Calculated properties

[r2SCAN with HSE06's shift] a-SnO₂-ZnO-GeO₂ (37 mol% ZnO and 15 mol% GeO₂, balance SnO₂) (remark: a learned potential made the glass): refractive index at a wavelength of 633 nm = 2.036
[r2SCAN with HSE06's shift] a-In₂O₃-ZnO-HfO₂-SnO₂ (32.1 mol% ZnO, 11.7 mol% HfO₂ and 10.2 mol% SnO₂, balance In₂O₃) (remark: a learned potential made the glass): refractive index at a wavelength of 633 nm = 2.111
[r2SCAN with HSE06's shift] a-In₂O₃-SiO₂ (34.7 mol% SiO₂, balance In₂O₃) (remark: a learned potential made the glass): refractive index at a wavelength of 633 nm = 1.983
[r2SCAN with HSE06's shift] a-SnO₂-Ga₂O₃-ZnO (23.5 mol% Ga₂O₃ and 13.6 mol% ZnO, balance SnO₂) (remark: a learned potential made the glass): refractive index at a wavelength of 633 nm = 2.024
[r2SCAN with HSE06's shift] amorphous In51Sn32Ga17 oxide (remark: a learned potential made the glass): refractive index at a wavelength of 633 nm = 2.071